DFT results

Crystal & Space group & Theory & Result \\
\hline
SrP15 & P-1 & r²SCAN+rVV10 & C45 -1.4 GPa; C46 -4.4 GPa; C56 -8.3 GPa \\
La6Bi5Sb & C2/m & r²SCAN+rVV10 & C44 45.9 GPa; C55 45.7 GPa; C66 32.6 GPa; C15 -18.4 GPa; C25 18.5 GPa; C35 0.0 GPa \\